Simulation summary

Q: What does HSE06 give for a tungsten-on-germanium substitution (W_Ge) in a-Ge33.33O66.67 (at.%) (average over sites) (remark: this method missed its lab check; a learned potential made the glass)?
A: The unrelaxed charge transition level from E_VBM, +2 → +1 in the +2 geometry is 3.88 eV, the vertical transition level (+2 → +1), depth below the conduction band minimum is 1.37 eV, the unrelaxed charge transition level from E_VBM, +1 → +2 in the +1 geometry is 1.22 eV, the vertical transition level (+1 → +2), depth below the conduction band minimum is 4.00 eV, the unrelaxed charge transition level from E_VBM, 0 → +1 in the 0 geometry is 0.91 eV and the vertical transition level (0 → +1), depth below the conduction band minimum is 4.30 eV.

Task: estimate the r²SCAN with HSE06 band edges result for O vacancy in MgPd2PtO6 in Cmmm (site 8p at 0.21 0.37 0, in equilibrium with the phases into which the crystal would decompose).
Answer: formation energy in the 0 charge state with the Fermi level at the valence band maximum 1.57 eV, formation energy in the -1 charge state with the Fermi level at the valence band maximum 1.73 eV and formation energy in the -2 charge state with the Fermi level at the valence band maximum 2.63 eV

Task: estimate the rVV10 result for monoclinic Ag2HfBr4Cl2 in C2/m.
Answer: calculated VBM–CBM gap 2.0 eV

Q: What does r²SCAN+rVV10 with HSE06 band edges give for P63/mmc Ti2GaN(0001) on Pn-3m Cu2O(111) (remark: this method failed a lab check: a barrier's change between two metals on one substrate)?
A: The electron barrier height is 0.69 eV and the hole barrier height is 1.26 eV.

Q: What does r²SCAN+U give for triclinic Rb4CuSi2O7 in P-1?
A: The mean Bader effective charge QB of Rb is 0.86 e, the mean Bader effective charge QB of Cu is 1.06 e, the mean Bader effective charge QB of Si is 3.29 e and the mean Bader effective charge QB of O is -1.59 e.

Q: What does HSE06 give for Al on Si's site next to N on O's site in HfSiO4 in I41/amd (remark: the host may rearrange around Al_Si–N_O(+2))?
A: The metastable (+2/+1) level relative to the valence band maximum is 2.90 eV and the metastable (+2/+1) level's depth below the conduction band minimum is 4.34 eV.

Task: estimate the HSE06 result for rhombohedral Sr4Se3 in R-3m.
Answer: atomic volume 35 Å3/atom

Q: What does r2SCAN give for tetragonal Nd4Si2O7S3 in I41/amd?
A: The valence-band separation Ev1 − Ev2 is 0.00 eV.

Q: What does r²SCAN+U give for orthorhombic CdVO3 in Pnma (600 K)?
A: The median vg of heat-carrying phonons along the direction of lowest κ is 1.5 km s⁻¹ and the median lifetime of phonons carrying heat along the worst-conducting direction is 4.1 ps.

Q: What does r2SCAN give for cubic Ba2ThTcO6 in Fm-3m?
A: The mean Bader atomic volume of barium is 23.7 Å³, the mean Bader atomic volume of thorium is 16.9 Å³, the mean Bader atomic volume of technetium is 10.5 Å³ and the mean Bader atomic volume of oxygen is 13.9 Å³.

Task: estimate the r²SCAN+rVV10 result for monoclinic PbSe6Br2 in C2/m.
Answer: distance to the convex hull 64 meV/atom, E_coh 2.76 eV/atom, density 5.09 g/cc and energy of formation including the spin-orbit interaction -0.259 eV/atom

Q: What does LAK give for trigonal dicalcium nitride hydride in P-3m1?
A: The formation enthalpy is -0.8 eV/atom.

Q: What does r²SCAN+U+rVV10 give for tetragonal Cs3MnBr7 in P4/mbm?
A: The mean Bader atomic volume of cesium is 39.0 Å³, the mean Bader atomic volume of manganese is 9.7 Å³ and the mean Bader atomic volume of bromine is 38.3 Å³.

Q: What does r²SCAN+U give for monoclinic NaCa6Ni3O12 in C2?
A: The atomic volume is 11 Å3/atom.

Q: What does r²SCAN+rVV10 give for monoclinic CsPuSnTe3 in P21/m?
A: The distance to the convex hull is 11 meV/atom, the E_coh is 3.64 eV/atom, the density is 5.89 g/cc and the energy of formation including the spin-orbit interaction is -1.039 eV/atom.

Task: estimate the r²SCAN+rVV10 result for Ce4PAt5 in C2/m.
Answer: NN Ce–P separation 2.80 Å and NN Ce–At separation 3.30 Å